Simulation summary

AgRhSc2 (space group Fm-3m, no. 225) by r2SCAN meta-GGA -> CIE L* 70, colour parameter a* 7, CIE 1976 b* coordinate 9, C* 12
CdHg2MgTe4 (space group I-42m, no. 121), cadmium vacancy, at the allowed chemical potentials that minimize its formation energy by r2SCAN+rVV10 with HSE06 band edges -> formation energy in the +4 charge state with the Fermi level at the valence band maximum 1.85 eV, formation energy in the +3 charge state with the Fermi level at the valence band maximum 1.55 eV, formation energy in the +2 charge state with the Fermi level at the valence band maximum 1.32 eV, formation energy in the +1 charge state with the Fermi level at the valence band maximum 2.39 eV, formation energy in the 0 charge state with the Fermi level at the valence band maximum 1.48 eV, formation energy in the -2 charge state with the Fermi level at the valence band maximum 2.32 eV
GaSb0.1875P0.8125/GaP heterojunction, coherently strained to (001)-oriented GaP by HSE06+SOC -> band offset CBM(GaP) − CBM(GaP0.8125Sb0.1875) 0.139 eV, band offset VBM(GaP0.8125Sb0.1875) − VBM(GaP) 0.639 eV, calculated bandgap of GaSb0.1875P0.8125 1.440 eV, calculated bandgap of GaP 2.218 eV
NaTaCl6 (space group P21/c) by r2SCAN+rVV10 -> E_coh (SOC) 3.88 eV/atom
Ti2PdPtCu2In2 (space group P-4m2) by r2SCAN meta-GGA -> calculated energy band gap 0.00 eV
Ga4Ni5Mn (space group P4/mmm, no. 123) by mBEEF (remark: doubtful: it includes the strain energy of another functional's geometry) -> formation energy per atom -0.42 eV/atom
AgAsS2 (space group P21, no. 4) by r2SCAN meta-GGA -> occupied S 3p band centre relative to the VBM -3.10 eV
Au6TaSb (space group P4/mmm, no. 123), cell parameters taken from TaPd6Sb by DFT (PBEsol) -> mean nearest-neighbour distance 2.762 Å, mean distance between the gold site and the 12 closest atoms 2.797 Å
K2MgH4 (space group I4/mmm), Sm on K's site by HSE06 hybrid DFT (remark: 4f levels left out) -> charge-state transition level (+/2+) referenced to the VBM 3.56 eV, charge-state transition level (+/2+) under the CBM 0.95 eV, charge-state transition level (0/+) referenced to the VBM 3.96 eV, charge-state transition level (0/+) under the CBM 0.55 eV
CdAg2O4 (space group I41/a, no. 88) by r2SCAN meta-GGA -> largest ωLO among the polar modes 648 cm^-1
MgGeN2 (magnesium germanium nitride) (space group I-42d, no. 122), nitrogen interstitial by r2SCAN with HSE06 band edges (remark: further charges may be stable) -> charge-state transition level (+/2+) referenced to the VBM 0.78 eV, charge-state transition level (+/2+) under the CBM 3.18 eV, charge-state transition level (-/0) referenced to the VBM 2.84 eV, charge-state transition level (-/0) under the CBM 1.12 eV
PdNiP (space group P-62m, no. 189) by r2SCAN meta-GGA -> imaginary part of the dielectric function at 633 nm 18